Simulation summary

Formula	Space group	System	Theory	Result
Rb2CdF4	I4/mmm	+1.6% biaxial strain in the (001) plane	GGA-PBEsol	lowest optical phonon at the zone centre (negative if imaginary) 32.61 cm⁻¹; mean electronic relative permittivity 2.277; long-wavelength refractive index (mean over directions) 1.509; birefringence (extraordinary less ordinary index) -0.003
GaFe6	#166	-	r²SCAN	site moments (Ga) -0.11 μB
Eu2TeI2	#164	-	r2SCAN+rVV10	magnetisation 0.82 T
RhNiCr2	#123	-	r²SCAN	log moment slope with log volume 1.43; hydrostatic bulk modulus 169 GPa
Li4Cd2Sn2SeS7	P1	-	r2SCAN+rVV10	formation energy -0.96 eV per atom
NbTaW4CN5	Pm	-	GGA-PBEsol	volume 10.3 Å³ per atom
Ni3Na3AsO8	#2	-	r2SCAN+U	mean Bader charge (Na) 0.87 e; mean Bader charge (Ni) 1.39 e; mean Bader charge (As) 2.77 e; mean Bader charge (O) -1.20 e
Ru2BiYO7	#74	-	r²SCAN	distance to the next valence band of its spin 0.00 eV